{"compound": "CaCd2Sb2", "space_group": "P-3m1", "method": "PBE", "conventional cell volume [Å³]": 147.5, "number of formula units Z": 1, "volume per atom [Å³]": 29.50}
{"compound": "LiNiFeO₄", "space_group": "P2/m", "method": "r²SCAN", "conventional cell volume (Z = 1) [Å³]": 68.88}
{"compound": "BaPt₄Ge₁₂", "space_group": "Im3̄", "method": "PBE", "conventional cell volume [Å³]": 681.0, "number of formula units Z": 2}
{"compound": "IrSn₂", "space_group": "Fm3̄m", "method": "PBEsol", "cell volume V (12 atoms) [Å³]": 255.9}
{"compound": "MgHfSn₂", "space_group": "R3̄m", "method": "r²SCAN", "unit-cell volume (hexagonal axes, 12 atoms) [Å³]": 272.1, "volume per atom [Å³]": 22.67}
{"compound": "Mg₂TiSiO₆", "space_group": "Cm", "method": "PBEsol", "unit cell volume [Å³]": 216.4, "number of formula units Z": 2}
{"compound": "NbAuAl", "space_group": "P-6m2", "method": "MACE-MPA-0 (machine-learned potential)", "unit cell volume [Å³]": 50.57, "number of atoms in the cell": 3}
{"compound": "Al3PAsSb", "space_group": "P3m1", "method": "PET-OMat-S (machine-learned potential)", "volume of the unit cell [Å³]": 148.0, "number of formula units Z": 1}
{"compound": "WO₂F₂", "space_group": "Pmc2₁", "method": "r2SCAN+rVV10", "unit-cell volume [Å³]": 192.1, "number of atoms in the cell": 10}
{"compound": "CoOs₂Ir₅", "space_group": "P4/nmm", "method": "r²SCAN", "conventional cell volume [Å³]": 221.4, "number of formula units Z": 2}
{"compound": "ZrRu₆Ge₃Si₃", "space_group": "P6̄m2", "method": "PBE", "conventional cell volume [Å³]": 197.6, "number of formula units Z": 1}
{"compound": "Ti2IrRhSb2", "space_group": "P-4m2", "method": "LDA", "conventional cell volume (Z = 1) [Å³]": 110.4, "volume per atom [Å³]": 18.40}